{"formula": "P-3m1 PtSe2(0001) on P63/mmc AgCoO2(0001)", "xc": "r2SCAN+rVV10", "remark": "this method failed a lab check: work of separation", "work of separation [J m⁻²]": 1.09}
{"formula": "molybdenum diselenide (0001) on indium phosphide (110)", "xc": "r2SCAN+rVV10", "work of separation [J m⁻²]": 0.27, "shortest distance across the interface [Å]": 3.33, "interface dipole [eV]": -0.05}
{"formula": "germanium dioxide (110) (rutile type) with a nickel (001) overlayer", "xc": "r2SCAN+rVV10", "remark": "this method failed a lab check: a work of adhesion's change between two substrates", "work of separation [J m⁻²]": 1.89, "adhesion work (no more than twice the surface energy of the metal) [J m⁻²]": 1.89, "contact angle θ [degrees]": 111}
{"formula": "R-3c AlF3(01-12) on R-3 BaSnF6(01-12)", "xc": "r2SCAN+rVV10", "work of separation [J m⁻²]": 1.30, "shortest distance across the interface [Å]": 1.75, "interface dipole [eV]": 2.21}
{"formula": "tungsten ditelluride (001) on bismuth selenide (0001)", "xc": "r2SCAN+rVV10", "remark": "this method failed a lab check: work of separation", "work of separation [J m⁻²]": 0.28}
{"formula": "chromium nitride (100) on zinc orthostannate (001) [spinel (100)]", "xc": "r2SCAN+rVV10", "work of separation [J m⁻²]": 3.03, "shortest distance across the interface [Å]": 2.08, "interface dipole [eV]": 0.222}
{"formula": "PdHg (111) on ErNiSb (110)", "xc": "r2SCAN+rVV10", "remark": "this method failed a lab check: work of separation", "work of separation [J m⁻²]": 2.27}
{"formula": "tungsten monoboride (001) on Ba3Nb2O8 (0001)", "xc": "r2SCAN+rVV10", "remark": "this method failed a lab check: work of separation", "work of separation [J m⁻²]": 0.38}
{"formula": "strontium oxide (100) on Gd3GaO6 (110)", "xc": "r2SCAN+rVV10", "work of separation [J m⁻²]": 1.10, "shortest distance across the interface [Å]": 2.28, "interface dipole [eV]": -0.435}
{"formula": "Fm-3m NaCl(100) on I-4 ZnIn2Se4(001), fit 2", "xc": "r2SCAN+rVV10", "work of separation [J m⁻²]": 0.465, "shortest distance across the interface [Å]": 2.70, "interface dipole [eV]": -1.16}
{"formula": "LaZn (110) on iron rhodium (110)", "xc": "r2SCAN+rVV10", "work of separation [J m⁻²]": 3.06, "shortest distance across the interface [Å]": 2.53, "contact potential difference Φ(LaZn) − Φ(FeRh) [eV]": -1.63}
{"formula": "Fm-3m RbH(100) on P42/mnm TiO2(100)", "xc": "r2SCAN+rVV10", "work of separation [J m⁻²]": 0.290, "shortest distance across the interface [Å]": 3.07, "interface dipole [eV]": -1.81}
{"formula": "Zr2InN (0001) on CuAl (11-2)", "xc": "r2SCAN+rVV10", "work of separation [J m⁻²]": 3.67, "shortest distance across the interface [Å]": 2.62, "contact potential difference Φ(Zr2InN) − Φ(CuAl) [eV]": 0.18}
{"formula": "Im-3m Mo(110) on Cmcm Sr2Ta2O7(010)", "xc": "r2SCAN+rVV10", "remark": "this method failed a lab check: work of separation", "work of separation [J m⁻²]": 1.14}
{"formula": "lutetium (0001) on yttrium orthovanadate (100)", "xc": "r2SCAN+rVV10", "remark": "this method failed a lab check: work of separation", "work of separation [J m⁻²]": 2.58}
{"formula": "ScAlN2 (010) [wurtzite (10-10)] on potassium iodide (100)", "xc": "r2SCAN+rVV10", "work of separation [J m⁻²]": 0.89, "shortest distance across the interface [Å]": 2.78, "interface dipole [eV]": 0.40}
{"formula": "F-43m HfPdSn(110) on P-4m2 InGaP2(112) [zincblende (110)]", "xc": "r2SCAN+rVV10", "work of separation [J m⁻²]": 2.03, "shortest distance across the interface [Å]": 2.47, "interface dipole [eV]": -0.376}
{"formula": "rock salt-structured zirconium nitride (001) with a nickel (111) overlayer", "xc": "r2SCAN+rVV10", "work of separation [J m⁻²]": 3.18, "adhesion work (no more than twice the surface energy of the metal) [J m⁻²]": 3.18, "contact angle θ [degrees]": 73, "interface spacing [Å]": 2.26}
{"formula": "Fm-3m Ir2P(111) on Pnma PdGe(111)", "xc": "r2SCAN+rVV10", "work of separation [J m⁻²]": 2.85, "shortest distance across the interface [Å]": 2.35, "contact potential difference Φ(Ir2P) − Φ(PdGe) [eV]": 0.352}
{"formula": "dimolybdenum boride (001) on zinc diarsenide (100)", "xc": "r2SCAN+rVV10", "remark": "this method failed a lab check: work of separation", "work of separation [J m⁻²]": 2.52}
{"formula": "Ag3Sn (100) on Hf2Ge (112)", "xc": "r2SCAN+rVV10", "work of separation [J m⁻²]": 2.68, "shortest distance across the interface [Å]": 2.67, "contact potential difference Φ(Ag3Sn) − Φ(Hf2Ge) [eV]": 1.25}
{"formula": "protactinium nitride (100) on calcium peroxide (001)", "xc": "r2SCAN+rVV10", "remark": "this method failed a lab check: work of separation", "work of separation [J m⁻²]": 8.41}
{"formula": "Pnma LaAsTe(001) on Cmce Ba5Sb4(001)", "xc": "r2SCAN+rVV10", "work of separation [J m⁻²]": 0.978, "shortest distance across the interface [Å]": 3.17, "interface dipole [eV]": 1.46}
{"formula": "R-3m Bi(01-15) on I4/mmm Bi2O2Se(101)", "xc": "r2SCAN+rVV10", "remark": "this method failed a lab check: work of separation", "work of separation [J m⁻²]": 0.333}